Calculated properties

HSE06 predicts that HgTi2O5 (space group Cmcm) has a calculated band gap of 4.03 eV.

HSE06 gives a (10-10) slab of hexagonal Zn6Pt3Ba2 (space group No. 189) (film thickness 20.3 Å) a calculated band gap of 0.00 eV.

r2SCAN gives double perovskite NbSmSr2O6 (remark: without LO-TO splitting) a highest zone-center phonon frequency of 769 cm⁻¹.

r²SCAN+rVV10 shifted to the HSE06 gap predicts that rhombohedral AcAgNa2Cl6 (space group No. 146) has an onset of direct absorption at 1 per μm of 5.75 eV, a calculated onset above band gap of 0.60 eV, an onset of direct absorption at 10 per μm of 6.27 eV, a direct absorption at 589 nm of 0.00 per μm and an efficiency of an ideal solar cell 0.5 μm thick by direct absorption of 0.0 %.

r2SCAN gives tetragonal FeNiMg30O32 (space group No. 123) a mean field temperature of 207 K, a Curie Weiss temperature of -151 K and a magnon bandwidth of 59 meV.

r2SCAN predicts that tetragonal LaBa2B18 (space group No. 123) has a nearest neighbours (B–B) of 1.67 Å, a nearest neighbours (La–B) of 3.08 Å and a nearest neighbours (Ba–B) of 3.11 Å.

r²SCAN with HSE06 band edges predicts that an Al_Mg center in magnesite (MgCO3) (space group No. 167) (remark: further charges may be stable) has a unpaired electrons (charge +1) of 0.00 and a unpaired electrons (charge 0) of 1.

r2SCAN gives CoRh2Zn (space group P4/mmm) a field gradient Vzz (Zn) of -0.76 ×10²¹ V/m², a field gradient's asymmetry (Zn) of 0.00, a quadrupole coupling size (Zn) of 2.25 MHz and a highest NQR line (Zn) of 0.674 MHz.

r²SCAN+rVV10 gives orthorhombic GeAsTe (space group No. 52) (at 600 kelvin) a lattice thermal conductivity of 1.1 W/(m K), an isotopically pure lattice thermal conductivity of 1.1 W/(m K), a lattice thermal conductivity in 100 nm grains of 0.86 W/(m K), a lattice thermal diffusivity of 0.80 mm²/s, an isochoric heat capacity of 1.39 MJ/(m³ K) and a heat capacity weighted anharmonic linewidth percent of frequency of 2.2.

r2SCAN gives monoclinic Ni3GeSe5 (space group No. 10) a formation energy of -0.29 eV per atom.

r2SCAN gives MgZn3Te4 (space group P-43m) a volume of 29.9 Å³ per atom.

r2SCAN predicts that orthorhombic RuNiMg2Sb2 (space group No. 72) has a permittivity at 633 nm (ε1) of 4.2 and a permittivity at 633 nm (ε2) of 9.8.

r2SCAN gives MgScPd4Sn2 (space group R-3m) a density of states within about 0.4 eV of the Fermi level of 0.403 states/eV per atom.

mBJ predicts that wolframite TaInO4 (space group No. 13) (+4.5% shear, axes [100] and [010]) has a calculated band gap of 5.26 eV.

r²SCAN+rVV10 with HSE06 band edges predicts that a S_Sn center in orthorhombic SnHfS3 (space group No. 62) (remark: further charges may be stable) has a transition level above valence band (+2/0) of 0.21 eV and a transition level below conduction band (+2/0) of 1.46 eV.

r²SCAN with spin–orbit coupling predicts that electrons in the conduction band of hexagonal LiBrO4·3H2O (space group No. 186) has a highest power factor over relaxation time (300 K) of 3.7 ×10¹⁰ W/(m K² s), a highest power factor over relaxation time (600 K) of 9.3 ×10¹⁰ W/(m K² s) and a highest power factor over relaxation time (900 K) of 14 ×10¹⁰ W/(m K² s).